Formula  Space group  Theory  Remark  Result
olivine-type NaTmGeO4  -  DFT (r2SCAN)  -  conventional cell volume (Z = 4) 374.1 Å³; volume per atom 13.36 Å³
TmScNiSi2  C2/m  DFT (PBE)  -  cell volume 344.4 Å³; number of atoms in the cell 20; volume per atom 17.22 Å³
NbAuAl2  P4/mmm  DFT (r2SCAN)  -  cell volume 64.40 Å³; number of atoms in the cell 4
Bi2Ge7Te10  R3m  r2SCAN+rVV10  -  unit cell volume (hexagonal axes) 1650 Å³; number of formula units Z 3
V2CSn MAX phase  P6_3/mmc  DFT (r2SCAN)  -  conventional cell volume 107.9 Å³; number of atoms in the cell 8
CrO(PO4)  Ama2  r2SCAN+U  -  unit cell volume 425.6 Å³; number of formula units Z 4
In5AlAs3P3  P3m1  DFT (r2SCAN)  -  unit cell volume (Z = 1) 313.7 Å³
WC-type VC  -  WC  -  cell volume (2 atoms) 18.18 Å³; volume per atom 9.088 Å³
ScZrTaO6  P-31c  SevenNet-0 (machine-learned potential)  -  unit cell volume 224.4 Å³; number of formula units Z 2; volume per atom 12.47 Å³
Cd2ZnTe3  P3m1  MACE-MPA-0 (machine-learned potential)  -  unit cell volume 206.4 Å³; number of formula units Z 1
Ru3Ni  Immm  vdW-DF-cx  -  conventional cell volume (Z = 2) 103.8 Å³
In2BP3  I-4m2  DFT (PBEsol)  -  unit cell volume (Z = 2) 240.1 Å³
Fe3B  P42/n  DFT (r2SCAN)  -  conventional cell volume (Z = 8) 315.8 Å³
AlCo3  P-6m2  DFT (PBE)  -  unit cell volume 46.22 Å³; number of atoms in the cell 4
Sn7GeO16  C2  r2SCANh  -  cell volume V 546.2 Å³; number of formula units Z 2; volume per atom 11.38 Å³
SrPb2WO6  I4/m  r2SCANh  -  unit cell volume 298.0 Å³; number of atoms in the cell 20
Bi2FeCrO6  R3  DFT (r2SCAN)  -  unit cell volume (hexagonal axes, 30 atoms) 366.0 Å³
Ba2Co3O5  Immm  DFT (r2SCAN)  -  unit cell volume 275.9 Å³; number of formula units Z 2
alpha-SnO  -  vdW-DF-cx  -  unit cell volume (Z = 2) 71.70 Å³
In2Sc3P2N3  C2/m  r2SCAN+D3(BJ)  -  volume of the unit cell (Z = 2) 304.8 Å³; volume per atom 15.24 Å³
V8CrRe  C2/m  hybrid DFT (HSE06)  doubtful: it relaxed to a cell whose proportions differ from the given one's by over 8%  cell volume V (Z = 2) 259.6 Å³
InRe3N6  R32  DFT (r2SCAN)  -  cell volume V (hexagonal axes) 357.0 Å³; number of atoms in the cell 30; volume per atom 11.90 Å³
Sr8NiAg2  C2/m  r2SCAN+rVV10  -  cell volume V 946.2 Å³; number of atoms in the cell 22
Sc3MoRu2  P4/mmm  hybrid DFT (HSE06)  -  cell volume (Z = 1) 102.5 Å³